Computed values

crystal & space group & method & remark & E$_{form}$ [eV atom⁻¹] & experiment \\
\hline
Sc$_{3}$Ge$_{2}$ & R$\bar{3}$ & DFT (r2SCAN) & - & -0.85 & - \\
MnF5 & P21 & r2SCAN+U+rVV10 & - & -1.97 & - \\
HfIrPdGa & F-43m & DFT (r2SCAN) & - & -0.79 & - \\
Zr$_{2}$FeIn & P4/mmm & MACE-MPA-0 (machine-learned potential) & - & -0.23 & - \\
MgPd$_{6}$Au$_{2}$ & P4$_{2}$/mnm & DFT (r2SCAN) & - & -0.29 & - \\
Tl$_{2}$NaInF$_{6}$ & I4/m & hybrid DFT (HSE06) & - & -2.40 & - \\
Sr$_{4}$Y$_{3}$Sc$_{5}$O$_{16}$ & Pm & DFT (r2SCAN) & - & -3.63 & - \\
BeSeO3·H2O & P212121 & DFT (r2SCAN) & - & -1.45 & - \\
Ba$_{5}$AuAs & P2$_{1}$/m & r2SCAN+rVV10 & - & -0.65 & - \\
Sc$_{3}$Ni$_{7}$Zn$_{2}$ & R$\bar{3}$m & DFT (r2SCAN) & - & -0.43 & - \\
CsTbCdSe$_{3}$ & Cmcm & optB88-vdW & - & -1.44 & - \\
In$_{2}$Al$_{5}$P$_{3}$Bi$_{4}$ & R3m & PET-OMat-S (machine-learned potential) & - & -0.05 & - \\
ZnMn$_{2}$TiO$_{6}$ & R3 & DFT-LDA & doubtful: it includes the strain energy of another functional's geometry & -2.47 & - \\
MgCd$_{2}$Se$_{3}$ & Imm2 & hybrid DFT (HSE06) & - & -0.98 & - \\
indium(III) bromide & R$\bar{3}$ & r2SCAN+rVV10 & - & -1.01 & InBr3 (C2/m): formation enthalpy -1.05 eV/atom (298 K) \\
CoNi$_{2}$CuAl$_{4}$ & Pmmm & DFT (PBEsol) & - & -0.54 & - \\